Calculated properties

Zr4V4Al3Ga in Amm2; r2SCAN; unit cell volume: 421.1 Å³; number of atoms in the cell: 24; volume per atom: 17.55 Å³
Ge4S2SeTe in Cm; PET-OMAD-S (machine-learned potential); unit cell volume: 353.7 Å³; number of formula units Z: 2; volume per atom: 22.10 Å³
Cs2MgH4 in I4/mmm; WC; unit cell volume: 261.1 Å³; number of atoms in the cell: 14; volume per atom: 18.65 Å³
InCu3O2 in P2; SevenNet-l3i5 (machine-learned potential) (remark: doubtful: it relaxed to a cell whose proportions differ from the given one's by over 8%); unit cell volume: 177.8 Å³; number of atoms in the cell: 12
RuNiSi4 in C2/m; MS2; unit cell volume: 330.1 Å³; number of atoms in the cell: 24; volume per atom: 13.76 Å³
ordered KI0.2Br0.8 in I4/mmm; r2SCAN+rVV10; unit cell volume: 734.4 Å³; number of atoms in the cell: 20
Cd7SeSTe5 in Cm; LDA; unit cell volume (Z = 2): 861.5 Å³
CaMn2GeN4 in P1; r2SCAN; unit cell volume (Z = 6): 545.8 Å³; volume per atom: 11.37 Å³
Ru2MnGe in Fm-3m; rVV10; unit cell volume (Z = 4): 220.6 Å³
ordered HfGe0.5Si0.5O4 in C2/m; LDA; unit cell volume: 248.2 Å³; number of atoms in the cell: 24
Cd2HgS3 in Imm2; LDA; unit cell volume: 294.2 Å³; number of atoms in the cell: 12; volume per atom: 24.52 Å³
Cs2Cu2PdO4 in P21/m; r2SCAN; unit cell volume: 340.0 Å³; number of atoms in the cell: 18
Co3Se4 in C2/m; HSE06; unit cell volume: 246.0 Å³; number of formula units Z: 2
NaRhS2 in P-3m1; PBEsol; unit cell volume: 70.16 Å³; number of atoms in the cell: 4; volume per atom: 17.54 Å³
IrRh in P4/mmm; RPBE; unit cell volume (2 atoms): 28.93 Å³; volume per atom: 14.47 Å³
Au3Si in Pm-3m; r2SCAN; unit cell volume (4 atoms): 68.42 Å³